Simulation summary

At the r2SCAN with HSE06 band edges level, the Cr3Si–a-HfO2 interface (remark: a learned potential made the glass; doubtful) shows a barrier height Φ_Bp of 3.894 eV.
According to r2SCAN with HSE06 band edges, the NbZr–a-Al2O3 interface (remark: a learned potential made the glass; doubtful) has a barrier height Φ_Bp of 4.582 eV.
According to r2SCAN+rVV10 with HSE06 band edges, monolayer BiOCl contacted by RuO2 (110) (remark: the sheet didn't stay whole; this method failed a lab check: a barrier's change between two contacts, against spectra) has a barrier height Φ_Bp of 3.01 eV.
At the r2SCAN with HSE06 band edges level, the largely disordered CuTi–a-ZrO2 interface, interfacial oxygen 4.5 nm⁻² (remark: a learned potential made the glass; doubtful) shows a barrier height Φ_Bp of 4.102 eV.
At the r2SCAN with hybrid band edges level, the a-Ge0.8Sc0.2O1.9–4H-SiC interface (remark: a learned potential made the glass) shows a valence-edge offset (barrier for holes from 4H-SiC into Ge0.8Sc0.2O1.9) of 3.24 eV.
At the r2SCAN with hybrid band edges level, the a-Ti0.7Al0.3O1.13N0.48–GaN interface (remark: a learned potential made the glass) shows a valence-edge offset (barrier for holes from GaN into Ti0.7Al0.3O1.13N0.48) of 0.048 eV.
At the r2SCAN with HSE06 band edges level, crystalline Rh3Hf on amorphous HfO2 with 7 O/nm² between them (remark: a learned potential made the glass; doubtful) shows a barrier height Φ_Bp of 3.031 eV.
At the r2SCAN+rVV10 with HSE06 band edges level, Pnma PtSi(100) on P4/nmm PbBrF(001) (remark: this method failed a lab check: a barrier's change between two metals on one substrate) shows a barrier height Φ_Bp of 2.37 eV.
According to r2SCAN with hybrid band edges, amorphous Hf0.7Sc0.3O1.85 on 4H-SiC (remark: a learned potential made the glass) has a valence-edge offset (barrier for holes from 4H-SiC into Hf0.7Sc0.3O1.85) of 2.206 eV.
According to r2SCAN with HSE06 band edges, crystalline Zr3TaN4 on amorphous ZrO2 with 2 O/nm² between them (remark: a learned potential made the glass; doubtful) has a barrier height Φ_Bp of 4.062 eV.
At the r2SCAN with hybrid band edges level, the a-Zr0.6Si0.4O1.71N0.19–GaN interface (remark: a learned potential made the glass) shows a valence-edge offset (barrier for holes from GaN into Zr0.6Si0.4O1.71N0.19) of 1.002 eV.
At the r2SCAN with hybrid band edges level, amorphous Nb0.9Si0.1O2.45 on GaN (remark: a learned potential made the glass) shows a valence-edge offset (barrier for holes from GaN into Nb0.9Si0.1O2.45) of 1.164 eV.
At the r2SCAN with hybrid band edges level, the a-La0.8Mg0.2O1.4–GaN interface (remark: a learned potential made the glass) shows a valence-edge offset (barrier for holes from GaN into La0.8Mg0.2O1.4) of 0.346 eV.
According to r2SCAN with HSE06 band edges, largely disordered LuPd on amorphous HfO2 with 4.5 O/nm² between them (remark: a learned potential made the glass; doubtful) has a barrier height Φ_Bp of 4.485 eV.